We ran r2SCAN meta-GGA on Cd2Sn2S3Se (Cm, No. 8) and found that its E_f is -0.55 eV per atom.